1. AcAl3Te6 (P4/ncc): r²SCAN+rVV10 modulus of rigidity (G) 18 GPa, elastic modulus 44 GPa
2. CrNi5 (Cmmm): r²SCAN Cr-site Vzz 1.46 ×10²¹ V/m², EFG asymmetry (Cr) 0.16, abs(CQ) for Cr 5.31 MHz, max. NQR freq. (Cr) 2.67 MHz
3. Sc3Zn2In (P4/mmm): r²SCAN nearest-neighbour bond length d(Sc–Zn) 2.85 Å, nearest-neighbour bond length d(Sc–In) 3.10 Å
4. LaAg2Zn3 (Cmcm): r²SCAN bare conduction-electron plasma energy Ep 4.13 eV, smallest eigenvalue of the unscreened plasma frequency tensor 3.99 eV, lowest plasmon energy 10.38 eV, −Re(ε)/Im(ε) at a wavelength of 633 nm 0.43, solar-weighted absorptance of an optically thick sample 34 %, visible light transmittance of a 10 nm film 26 %
5. ferroelectric orthorhombic ZrO2: r²SCAN mean Zr on-site force constant 338 N/m, mean O on-site force constant 211 N/m
6. GaTeBr (Cmc21): r²SCAN+rVV10 shifted to the HSE06 gap n∞ 2.49, ε∞ 6.19, index of refraction n for 589 nm light 2.69, Δn(λ → ∞) 0.197, birefringence at 589 nm 0.308, Abbe number 8.8
7. β-BaCu2S2: r²SCAN energy spacing of the two uppermost valence bands 0.00 eV
8. ScZrIr2 (Fm-3m): DFT-LDA ΔHf -0.92 eV atom⁻¹
9. Sc5CoPt4 (P4/mmm): r²SCAN N(EF) including spin-orbit coupling 0.52 per eV per atom, cohesive energy including spin-orbit coupling 5.62 eV atom⁻¹
10. SrPtWO6 (P312): r²SCAN B0 104 GPa
11. R-3 In6WO12(11-20) on R-3 Y6WO12(11-20): r²SCAN+rVV10 interfacial work of separation 2.80 J/m^2, shortest interatomic distance across the interface 2.06 Å, interface dipole potential 1.55 eV
12. PdPt5 (Cmmm), (131) slab: r²SCAN E_surf 1.67 J/m^2
13. Ba2SrReO6 (R-3): r²SCAN shifted to the HSE06 gap n∞ 2.77, ε∞ 7.69, Δn(λ → ∞) 0.303, birefringence at 589 nm 0.329, optical absorption edge at 1 μm⁻¹ (direct transitions only) 1.41 eV, computed E_onset − Eg 0.11 eV
14. Be4H7Br (Pmn21): r²SCAN Br-site Vzz -22.7 ×10²¹ V/m², EFG asymmetry (Br) 0.67, abs(CQ) for Br 170 MHz, max. NQR freq. (Br) 90.9 MHz
15. La2Ir3CuSb4 (P-4m2): r²SCAN small-sphere absorption in water over the 400–700 nm range 16 μm²/μm³, small-sphere absorption in water over the 700–1350 nm range 8.7 μm²/μm³
16. Al3Co deposited on a-SiO2: r²SCAN with HSE06 band edges (remark: a learned potential made the glass; doubtful) hole injection barrier 5.14 eV
17. Ba2SnTeS5 (Cmc21): r²SCAN+rVV10 (remark: has imaginary modes) phonon ω_min (imaginary modes negative) -77 1/cm, highest phonon frequency ω_max 332 1/cm
18. glassy Ga0.63Zn0.37O1.315: r²SCAN+rVV10 (remark: a learned potential made the glass) gravimetric density 5.272 g/cm3, Young's modulus E 101.661 GPa, mean cation coordination number 4.335, average bond distance 1.913 Å, energy of formation ΔEf -1.863 eV atom⁻¹
19. Sc2Zr3Sb3 (P63/mcm): r²SCAN N(EF) including spin-orbit coupling 0.81 per eV per atom
20. BC7 (P63/mmc), (0001) slab: r²SCAN+D4 E_surf 0.21 J/m^2
21. delafossite CuGaO2 (R-3m), under +2.25% shear between [1-100] and [0001]: GGA-PBEsol (remark: doubtful) harmonic average of the effective mass of holes over crystal directions 1.633 m_0
22. La2AuZn16 (R3m): r²SCAN resistivity × MFP, worst axis 25.8 ×10⁻¹⁶ Ω m²
23. NaEu2Se3 (Immm): r²SCAN+rVV10 nearest-neighbour bond length d(Eu–Se) 2.96 Å, nearest-neighbour bond length d(Na–Se) 2.98 Å
24. Lu2Zn2Al4SiGe (Amm2): HISS atomic volume 17.9 Å³/atom
25. RaInO6I (P312), on the lattice of RaAlO6I: HSE computed energy band gap 4.63 eV
26. Zr2Sb (I4/mmm), (110) slab, terminated by Zr over ZrSb: r²SCAN vacuum work function 3.51 eV
27. Li5InTe3 (Cmcm): r²SCAN+rVV10 volumetric mass density 3.85 g/cm3, ΔE vs. competing phases 38 meV/atom, crystal binding energy relative to isolated atoms 3.02 eV atom⁻¹
28. MgGeTe2 (R-3m), vanadium replacing Mg: r²SCAN+rVV10 with HSE06 band edges zero-phonon line (ZPL) for electron capture at q = +1 0.45 eV, Franck–Condon shift for electron capture at charge +1 0.13 eV, luminescence peak if a centre of charge +1 captures an electron radiatively 0.32 eV, PL FWHM (300 K, electron capture, initial charge +1) 0.19 eV
29. Cs2Au2TeSe (C2/m), m/n superlattice, m = 2, n = 2: GGA-PBEsol ΔHf -0.67 eV atom⁻¹
30. Ag2Au9Ga (P4/mmm): r²SCAN Ga-site Vzz -0.49 ×10²¹ V/m², EFG asymmetry (Ga) 0.00, abs(CQ) for Ga 2.04 MHz, max. NQR freq. (Ga) 1.02 MHz
31. BaCaSi (Pnma): HSE computed minimum direct energy gap 0.674 eV
32. AlNb3(PO4)6 (R3): r²SCAN number of 2p electrons per oxygen atom in filled states 5.0, occupied O 2p band centre relative to the VBM -3.02 eV